First-principles data

formula	space group	theory	colour CIELAB (L*)	colour CIELAB (a*)	colour CIELAB (b*)	colour CIELAB (C*)
Sc4SiAsSe2	P2/m	DFT (r2SCAN)	69	1	6	6
AlGa3Sr	I4mm	DFT (r2SCAN)	81	1	-2	2